DFT results

Q: What does DFT-r2SCAN give for Ca2YPtO6 (P21/c)?
A: The computed Eg^SOC is 0.00 eV.

Q: What does DFT-HSE06 give for Mg2IrP (Amm2)?
A: The computed Eg^SOC is 0.00 eV.

Q: What does DFT-HSE06 give for LaPtSb (P63/mmc)?
A: The computed Eg^SOC is 0.00 eV.

Q: What does DFT-r2SCAN give for Co6Sn5B2 (P-62m)?
A: The computed Eg^SOC is 0.00 eV.

Q: What does derived from HSE06 and from r2SCAN's bands fitted to HSE06's (with spin-orbit coupling) give for CdAlBiTe (R3m)?
A: The computed Eg^SOC is 0.08 eV.

Task: estimate the DFT-HSE06 result for LaYTeS (R3m).
Answer: computed Eg^SOC 0.00 eV

Q: What does r2SCAN+rVV10 give for CaInBi (Cmcm)?
A: The computed Eg^SOC is 0.00 eV.

Task: estimate the DFT-r2SCAN result for La5Ir2In (I4/mcm).
Answer: computed Eg^SOC 0.00 eV

Task: estimate the DFT-HSE06 result for a random alloy of GaAs0.964N0.036 (F-43m).
Answer: computed Eg^SOC 0.98 eV, computed band gap bowing parameter 9.65 eV and band gap bowing with SOC 9.58 eV

Task: estimate the DFT-r2SCAN result for MgHfAu4 (C2/m).
Answer: computed Eg^SOC 0.00 eV

Q: What does DFT-HSE06 give for Cu3Mn4VTe8 (P-42m)?
A: The computed Eg^SOC is 0.62 eV.

Q: What does DFT-HSE06 give for ScSbTe (I4/mmm)?
A: The computed Eg^SOC is 0.00 eV.

Task: estimate the DFT-r2SCAN result for Ti10Sn6Sb (P-31m).
Answer: computed Eg^SOC 0.00 eV

Q: What does r2SCAN+rVV10 give for Ba5SbP2 (I4/mcm)?
A: The computed Eg^SOC is 0.00 eV.

Q: What does DFT-HSE06 give for a randomly substituted solid solution of Sc1.25In0.75O3 (Ia-3)?
A: The computed Eg^SOC is 4.65 eV.

Task: estimate the DFT-r2SCAN result for cubic Laves phase Au2Pb.
Answer: computed Eg^SOC 0.00 eV
When it is measured, the band gap is 0 eV (a metal, no gap).

Q: What does DFT-r2SCAN give for Ni2IrCu (P4/mmm)?
A: The computed Eg^SOC is 0.00 eV.

Task: estimate the DFT-HSE06 result for a random alloy of ScV0.5As0.5O4 (I41/amd).
Answer: computed Eg^SOC 4.75 eV and computed band gap bowing parameter 1.33 eV

Q: What does DFT-HSE06 give for Tl4PoSe5 (I4/m)?
A: The computed Eg^SOC is 0.00 eV.

Task: estimate the DFT-HSE06 result for a randomly substituted solid solution of Mg0.114Cd0.886Se (P63mc).
Answer: computed Eg^SOC 1.68 eV and computed band gap bowing parameter 0.29 eV

Q: What does DFT-r2SCAN give for La2Pt2Zn (P4/mbm)?
A: The computed Eg^SOC is 0.00 eV.

Q: What does DFT-r2SCAN give for CaYIr (F-43m)?
A: The computed Eg^SOC is 0.12 eV.

Task: estimate the DFT-HSE06 result for AgInSe2 (AISe) (R3m).
Answer: computed Eg^SOC 0.00 eV
In the lab, AgInSe2 (chalcopyrite, I-42d) shows a band gap of 1.2 eV (298 K).

Q: What does DFT-HSE06 give for Hf7TiO16 (P-1)?
A: The computed Eg^SOC is 4.57 eV.